Simulation summary

NiRhZnGe in I-4m2 by r²SCAN → conventional cell volume 102.2 Å³, number of formula units Z 2, volume per atom 12.78 Å³
VCrPt14 in Imm2 by GGA-PBEsol → conventional cell volume (32 atoms) 474.4 Å³
HgScInSnS<sub>6</sub> in No. 109 by r²SCAN+rVV10 → conventional cell volume (Z = 8) 1873 Å³
Hf<sub>2</sub>Co<sub>17</sub> in No. 166 by r²SCAN → conventional cell volume (hexagonal axes) 681.1 Å³, number of formula units Z 3, volume per atom 11.95 Å³
MnCo<sub>2</sub>B in No. 62 by GGA-PBEsol → conventional cell volume (Z = 4) 149.3 Å³
InGa in No. 187 by TPSS → conventional cell volume 45.20 Å³, number of atoms in the cell 2
chalcopyrite zinc silicon phosphide in No. 122 by GGA-PBEsol → conventional cell volume 299.7 Å³, number of formula units Z 4
PtPd<sub>2</sub>Mg in No. 123 by vdW-DF3-opt2 → conventional cell volume (4 atoms) 60.91 Å³
Ge<sub>3</sub>As<sub>2</sub>Te<sub>6</sub> in No. 186 by rev-vdW-DF2 → conventional cell volume (22 atoms) 606.3 Å³, volume per atom 27.56 Å³
Sc2InAl2N5 in R-3m by GGA-PBEsol → conventional cell volume (hexagonal axes) 309.4 Å³, number of formula units Z 3, volume per atom 10.31 Å³
Mg<sub>2</sub>CdZnS<sub>4</sub> in No. 160 by PET-OMAD-S (machine-learned potential) → conventional cell volume (hexagonal axes) 421.3 Å³, number of atoms in the cell 24
KYbO<sub>2</sub> in No. 166 by r²SCAN → conventional cell volume (hexagonal axes) 182.2 Å³, number of formula units Z 3
HfPt<sub>4</sub> in No. 87 by r²SCAN → conventional cell volume (Z = 2) 161.2 Å³
Cu<sub>3</sub>CS<sub>4</sub> in No. 121 by PET-OMat-S (machine-learned potential) → conventional cell volume (16 atoms) 249.3 Å³, volume per atom 15.58 Å³
MnWO4 in P2/c by PBE+U → conventional cell volume (Z = 2) 146.3 Å³, volume per atom 12.19 Å³
Cd<sub>4</sub>HgSeTe<sub>4</sub> in No. 119 by HISS → conventional cell volume 667.9 Å³, number of formula units Z 2
NbW<sub>2</sub>MoSi<sub>8</sub> in No. 65 by optB86b-vdW → conventional cell volume (Z = 2) 332.7 Å³
CeY<sub>3</sub>S<sub>6</sub> in No. 11 by r²SCAN → conventional cell volume 478.6 Å³, number of atoms in the cell 20
LaScO3 in R3c by LDA → conventional cell volume (hexagonal axes, Z = 6) 384.3 Å³
Pd<sub>4</sub>AgGa in No. 65 by HSE06 → conventional cell volume (Z = 2) 182.5 Å³
fluorite-type cobalt disilicide by CHGNet 0.3.0 (machine-learned potential) → conventional cell volume 154.3 Å³, number of atoms in the cell 12
Li2CuAl in Pmmm by GGA-PBEsol → conventional cell volume 54.40 Å³, number of atoms in the cell 4, volume per atom 13.60 Å³
FeCoPt<sub>2</sub> in No. 47 by GGA-PBEsol → conventional cell volume (Z = 1) 52.77 Å³
1T-TiTe2 in P-3m1 by revTPSS → conventional cell volume (Z = 1) 79.11 Å³, volume per atom 26.37 Å³